Calculations on CoGa in C2/m, no. 12 with r2SCAN yield a plasma energy ħω_p of 2.94 eV, an RMS Fermi velocity of 3.19 ×10⁵ m/s, a resistivity–mean free path product (ρλ) of 20.3 ×10⁻¹⁶ Ω m², a minimum plasma frequency of 1.50 eV, a ħω_p (max) of 3.71 eV and a resistivity–mean free path product along the best axis of 12.3 ×10⁻¹⁶ Ω m².
Calculations on HfPd6Te in P4/mmm, no. 123 with r2SCAN yield a plasma energy ħω_p of 3.67 eV, an RMS Fermi velocity of 3.94 ×10⁵ m/s, a resistivity–mean free path product (ρλ) of 16.3 ×10⁻¹⁶ Ω m², a minimum plasma frequency of 3.15 eV, a ħω_p (max) of 3.91 eV and a resistivity–mean free path product along the best axis of 14.6 ×10⁻¹⁶ Ω m².
Calculations on La2NiAg in P2_1/m, no. 11 with r2SCAN yield a plasma energy ħω_p of 3.33 eV, an RMS Fermi velocity of 3.58 ×10⁵ m/s, a resistivity–mean free path product (ρλ) of 17.1 ×10⁻¹⁶ Ω m², a minimum plasma frequency of 2.68 eV, a ħω_p (max) of 4.04 eV and a resistivity–mean free path product along the best axis of 11.8 ×10⁻¹⁶ Ω m².
With r2SCAN, we obtain for La8CoRuPd2 in P2/m, no. 10 a plasma energy ħω_p of 2.23 eV, an RMS Fermi velocity of 2.45 ×10⁵ m/s, a resistivity–mean free path product (ρλ) of 26.4 ×10⁻¹⁶ Ω m², a minimum plasma frequency of 2.05 eV, a ħω_p (max) of 2.44 eV and a resistivity–mean free path product along the best axis of 23.4 ×10⁻¹⁶ Ω m².
Calculations on Sc2ZnSn2 in P4/mbm, no. 127 with r2SCAN yield a plasma energy ħω_p of 2.71 eV, an RMS Fermi velocity of 4.04 ×10⁵ m/s, a resistivity–mean free path product (ρλ) of 29.5 ×10⁻¹⁶ Ω m², a minimum plasma frequency of 2.25 eV, a ħω_p (max) of 2.91 eV and a resistivity–mean free path product along the best axis of 27.5 ×10⁻¹⁶ Ω m².
With r2SCAN, we obtain for La2MgAg4Sn3 in P-4m2, no. 115 a plasma energy ħω_p of 3.61 eV, an RMS Fermi velocity of 5.79 ×10⁵ m/s, a resistivity–mean free path product (ρλ) of 22.6 ×10⁻¹⁶ Ω m², a minimum plasma frequency of 3.09 eV, a ħω_p (max) of 3.85 eV and a resistivity–mean free path product along the best axis of 19.6 ×10⁻¹⁶ Ω m².
With r2SCAN, we obtain for Nb2V3P2 in C2/m, no. 12 a plasma energy ħω_p of 3.20 eV, an RMS Fermi velocity of 2.61 ×10⁵ m/s, a resistivity–mean free path product (ρλ) of 14.1 ×10⁻¹⁶ Ω m², a minimum plasma frequency of 3.03 eV, a ħω_p (max) of 3.32 eV and a resistivity–mean free path product along the best axis of 13.6 ×10⁻¹⁶ Ω m².
Calculations on Sc3NiPt2 in P-3m1, no. 164 with r2SCAN yield a plasma energy ħω_p of 5.47 eV, an RMS Fermi velocity of 5.80 ×10⁵ m/s, a resistivity–mean free path product (ρλ) of 9.92 ×10⁻¹⁶ Ω m², a minimum plasma frequency of 5.40 eV, a ħω_p (max) of 5.51 eV and a resistivity–mean free path product along the best axis of 9.77 ×10⁻¹⁶ Ω m².
Calculations on La2TiIr4Ga3 in P-4m2 with r2SCAN yield a plasma energy ħω_p of 2.66 eV, an RMS Fermi velocity of 3.10 ×10⁵ m/s, a resistivity–mean free path product (ρλ) of 22.5 ×10⁻¹⁶ Ω m², a minimum plasma frequency of 1.99 eV, a ħω_p (max) of 2.94 eV and a resistivity–mean free path product along the best axis of 18.9 ×10⁻¹⁶ Ω m².
Calculations on Ca2LaAg3 in Cmmm with r2SCAN yield a plasma energy ħω_p of 4.34 eV, an RMS Fermi velocity of 5.33 ×10⁵ m/s, a resistivity–mean free path product (ρλ) of 15.0 ×10⁻¹⁶ Ω m², a minimum plasma frequency of 3.63 eV, a ħω_p (max) of 4.80 eV and a resistivity–mean free path product along the best axis of 13.4 ×10⁻¹⁶ Ω m².
With r2SCAN, we obtain for YNi4In in F-43m, no. 216 a plasma energy ħω_p of 3.20 eV, an RMS Fermi velocity of 2.87 ×10⁵ m/s and a resistivity–mean free path product (ρλ) of 14.3 ×10⁻¹⁶ Ω m².
With r2SCAN, we obtain for V4P3 in C2/m, no. 12 a plasma energy ħω_p of 1.80 eV, an RMS Fermi velocity of 1.78 ×10⁵ m/s, a resistivity–mean free path product (ρλ) of 29.2 ×10⁻¹⁶ Ω m², a minimum plasma frequency of 1.61 eV, a ħω_p (max) of 2.07 eV and a resistivity–mean free path product along the best axis of 24.5 ×10⁻¹⁶ Ω m².
Calculations on Y3AuSe2 in Immm, no. 71 with r2SCAN+rVV10 yield a plasma energy ħω_p of 3.14 eV, an RMS Fermi velocity of 3.47 ×10⁵ m/s, a resistivity–mean free path product (ρλ) of 19.0 ×10⁻¹⁶ Ω m², a minimum plasma frequency of 2.58 eV, a ħω_p (max) of 3.85 eV and a resistivity–mean free path product along the best axis of 13.7 ×10⁻¹⁶ Ω m².
Calculations on Ba3ScIr2O9 in P-3m1, no. 164 with r2SCAN yield a plasma energy ħω_p of 1.24 eV, an RMS Fermi velocity of 1.94 ×10⁵ m/s, a resistivity–mean free path product (ρλ) of 67.8 ×10⁻¹⁶ Ω m², a minimum plasma frequency of 1.06 eV, a ħω_p (max) of 1.32 eV and a resistivity–mean free path product along the best axis of 63.7 ×10⁻¹⁶ Ω m².
Calculations on Ba2Rh2Ir3B4 in Fmmm, no. 69 with r2SCAN yield a plasma energy ħω_p of 3.15 eV, an RMS Fermi velocity of 4.16 ×10⁵ m/s, a resistivity–mean free path product (ρλ) of 23.5 ×10⁻¹⁶ Ω m², a minimum plasma frequency of 2.62 eV, a ħω_p (max) of 3.59 eV and a resistivity–mean free path product along the best axis of 18.8 ×10⁻¹⁶ Ω m².
With r2SCAN, we obtain for Y4Ir7Ge6 in Im-3m, no. 229 a plasma energy ħω_p of 2.51 eV, an RMS Fermi velocity of 3.71 ×10⁵ m/s and a resistivity–mean free path product (ρλ) of 31.2 ×10⁻¹⁶ Ω m².
Calculations on CeRh3 in Pm-3m, no. 221 with r2SCAN yield a plasma energy ħω_p of 5.44 eV, an RMS Fermi velocity of 4.90 ×10⁵ m/s and a resistivity–mean free path product (ρλ) of 8.33 ×10⁻¹⁶ Ω m².
Calculations on La4AlSi3 in Pmm2, no. 25 with r2SCAN yield a plasma energy ħω_p of 2.55 eV, an RMS Fermi velocity of 3.46 ×10⁵ m/s, a resistivity–mean free path product (ρλ) of 27.9 ×10⁻¹⁶ Ω m², a minimum plasma frequency of 1.55 eV, a ħω_p (max) of 3.74 eV and a resistivity–mean free path product along the best axis of 13.9 ×10⁻¹⁶ Ω m².
Calculations on Ca2NiIn8 in P4/mmm, no. 123 with r2SCAN yield a plasma energy ħω_p of 5.23 eV, an RMS Fermi velocity of 7.72 ×10⁵ m/s, a resistivity–mean free path product (ρλ) of 15.1 ×10⁻¹⁶ Ω m², a minimum plasma frequency of 4.34 eV, a ħω_p (max) of 5.63 eV and a resistivity–mean free path product along the best axis of 13.5 ×10⁻¹⁶ Ω m².
Calculations on CaLaCu2Ga2 in P-3m1, no. 164 with r2SCAN yield a plasma energy ħω_p of 4.60 eV, an RMS Fermi velocity of 4.66 ×10⁵ m/s, a resistivity–mean free path product (ρλ) of 12.0 ×10⁻¹⁶ Ω m², a minimum plasma frequency of 3.51 eV, a ħω_p (max) of 5.06 eV and a resistivity–mean free path product along the best axis of 10.3 ×10⁻¹⁶ Ω m².
With r2SCAN, we obtain for YScAu2 in P4/mmm a plasma energy ħω_p of 5.01 eV, an RMS Fermi velocity of 5.79 ×10⁵ m/s, a resistivity–mean free path product (ρλ) of 12.2 ×10⁻¹⁶ Ω m², a minimum plasma frequency of 3.78 eV, a ħω_p (max) of 5.52 eV and a resistivity–mean free path product along the best axis of 10.7 ×10⁻¹⁶ Ω m².
Calculations on Sc3PdAl2 in P4/mmm, no. 123 with r2SCAN yield a plasma energy ħω_p of 3.57 eV, an RMS Fermi velocity of 4.77 ×10⁵ m/s, a resistivity–mean free path product (ρλ) of 19.2 ×10⁻¹⁶ Ω m², a minimum plasma frequency of 3.11 eV, a ħω_p (max) of 3.78 eV and a resistivity–mean free path product along the best axis of 16.8 ×10⁻¹⁶ Ω m².
Calculations on LaY2Bi3 in P-3m1, no. 164 with r2SCAN+rVV10 yield a plasma energy ħω_p of 1.81 eV, an RMS Fermi velocity of 6.10 ×10⁵ m/s, a resistivity–mean free path product (ρλ) of 93.0 ×10⁻¹⁶ Ω m², a minimum plasma frequency of 1.80 eV, a ħω_p (max) of 1.82 eV and a resistivity–mean free path product along the best axis of 92.7 ×10⁻¹⁶ Ω m².
With r2SCAN, we obtain for YMg5Rh in Cmcm a plasma energy ħω_p of 4.01 eV, an RMS Fermi velocity of 5.83 ×10⁵ m/s, a resistivity–mean free path product (ρλ) of 19.2 ×10⁻¹⁶ Ω m², a minimum plasma frequency of 3.14 eV, a ħω_p (max) of 5.24 eV and a resistivity–mean free path product along the best axis of 12.5 ×10⁻¹⁶ Ω m².